- rhombohedral yttrium vanadium oxide (Y3VO6) (space group R-3, No. 148), element: O, face: (0 0 1): r²SCAN+U surface V_O formation energy 5.24 eV